VPtS4 (P2/m) by PBE+rVV10L (remark: another spin order may be lower) → magnetic moment per formula unit 1.09 μB
Li2UBr6 (C2/m) by DFT (PBEsol) → net moment per formula unit 2.00 μB
Lu₂WRu₆Sn₃ (Immm, no. 71) by DFT (r2SCAN) → net magnetic moment per formula unit 0.00 μB
Fe₉Ga (P4/mmm, no. 123) by DFT (r2SCAN) → magnetic moment 23.53 μB per formula unit
PdNi (R-3m) by DFT-LDA → total spin moment 1.05 μB per formula unit
Mn2OSe (I-42d) by DFT-LDA (remark: not the ground state) → magnetic moment per formula unit 9.93 μB
Li₅VSi₂O₉ (P1, no. 1) by DFT (r2SCAN) → total spin moment 0.00 μB per formula unit
NbGa₄ (Cmcm, no. 63) by DFT (PBE) → net magnetic moment 0.00 μB per formula unit
TiMnAl (Imma, no. 74) by DFT (r2SCAN) → magnetic moment 1.68 μB per formula unit
Ir₃Si₅ (P2₁/c, no. 14) by hybrid DFT (HSE06) → net moment 0.00 μB per formula unit
La₂GaN₃ (C2/c, no. 15) by r²SCAN+rVV10 → total magnetic moment per formula unit 0.00 μB
skutterudite BaFe₄Sb₁₂ by DFT (PBE) (remark: other calculations of this phase find no net moment) → total spin moment 1.92 μB per formula unit